Calculated properties

| crystal | symmetry | functional | volume of the unit cell [Å³] | number of atoms in the cell | volume per atom [Å³] |
|---|---|---|---|---|---|
| monoclinic RbCdI$_{3}$·H$_{2}$O | Cc | r2SCAN+rVV10 | 940.5 | 32 | 29.39 |